[r2SCAN] hexagonal Na3Sb [P63/mmc]: volume of the unit cell (Z = 2) = 232.2 Å³, volume per atom = 29.03 Å³
[r2SCAN] Fe6SbSr [C2/m, no. 12]: cell volume V = 1692 Å³, number of formula units Z = 12